{"compound": "Y2Pt2Pb", "space_group": "P4/mbm", "method": "PBE", "volume of the unit cell [Å³]": 228.9, "number of formula units Z": 2}
{"compound": "PdSi", "space_group": "Fm-3m, cubic", "method": "r2SCAN", "volume of the unit cell (Z = 4) [Å³]": 127.4}
{"compound": "PSeBr", "space_group": "R3m, rhombohedral", "method": "r²SCAN+D3(BJ)", "volume of the unit cell (hexagonal axes) [Å³]": 215.4, "number of atoms in the cell": 9, "volume per atom [Å³]": 23.93}
{"compound": "SrRuRhP2", "space_group": "I-4m2", "method": "LAK", "volume of the unit cell [Å³]": 192.3, "number of atoms in the cell": 10, "volume per atom [Å³]": 19.23}
{"compound": "Zr5Sn3", "space_group": "P63/mcm, hexagonal", "method": "r2SCAN", "volume of the unit cell [Å³]": 364.6, "number of atoms in the cell": 16}
{"compound": "In2GeTe", "space_group": "I-42d, tetragonal", "method": "r²SCAN+rVV10", "volume of the unit cell [Å³]": 516.3, "number of formula units Z": 4, "volume per atom [Å³]": 32.27}
{"compound": "wurtzite GeC", "space_group": "P63mc, hexagonal", "method": "HSE06", "volume of the unit cell (Z = 2) [Å³]": 47.40}
{"compound": "ThCoZn4", "space_group": "Cmcm", "method": "PBEsol", "volume of the unit cell [Å³]": 402.0, "number of formula units Z": 4}
{"compound": "Sc4Be3Ge4", "space_group": "P3m1", "method": "r2SCAN", "volume of the unit cell [Å³]": 183.1, "number of formula units Z": 1}
{"compound": "Al5P2As2Sb", "space_group": "Imm2", "method": "SevenNet-l3i5+D3(BJ) (machine-learned potential)", "volume of the unit cell [Å³]": 457.2, "number of atoms in the cell": 20}
{"compound": "YScTe3", "space_group": "P21/m, monoclinic", "method": "HSE06", "volume of the unit cell (10 atoms) [Å³]": 331.2}
{"compound": "Rh2CuAl", "space_group": "P4/mmm, tetragonal", "method": "r²SCAN+SOC", "volume of the unit cell (4 atoms) [Å³]": 51.71}
{"compound": "IrSn8", "space_group": "P-62m, hexagonal", "method": "HSE06", "volume of the unit cell (9 atoms) [Å³]": 230.5, "volume per atom [Å³]": 25.61}
{"compound": "Ca2MgPt3", "space_group": "R-3m, rhombohedral", "method": "r2SCAN", "volume of the unit cell (hexagonal axes, Z = 3) [Å³]": 344.0}
{"compound": "NbMoNi6", "space_group": "Pmm2", "method": "r2SCAN", "volume of the unit cell [Å³]": 94.24, "number of atoms in the cell": 8}
{"compound": "In4PN3", "space_group": "P-43m, cubic", "method": "r²SCAN+SOC", "volume of the unit cell [Å³]": 142.6, "number of atoms in the cell": 8}